Computed values

Calculations on arsenic on the silicon site in orthorhombic Ba2SiO4 (Pnma, No. 62) with r2SCAN with HSE06 band edges yield a 0–0 transition energy for hole capture starting from charge state -1 of 3.73 eV, a Franck–Condon shift for hole capture at charge -1 of 1.47 eV, a mean phonon energy ħω for hole capture at q = -1 of 47 meV, a lower bound to the Huang-Rhys S factor for hole capture at a centre in charge state -1 of 31.3, a classical barrier height Eb for nonradiative h⁺ capture at q = -1 of 0.87 eV and a PL peak position for radiative hole capture by the -1 charge state of 2.26 eV.
Calculations on Cs3Ce2AgS6 (C2/m) with r2SCAN+rVV10 yield a first-neighbor distance r(Ce–S) of 2.73 Å, a first-neighbor distance r(Ag–S) of 2.81 Å and a first-neighbor distance r(Cs–S) of 3.42 Å.
Calculations on the (010) surface plane of LaSiAs3 (Pna2_1, No. 33) (top layer As, then Si2As, from the bulk band edges) with HSE06 yield a surface EA of 5.09 eV.
With SCAN+rVV10, we obtain for Sc5AgS8 (F-43m, No. 216) an orientationally averaged effective hole mass (harmonic average) of 0.889 m_e.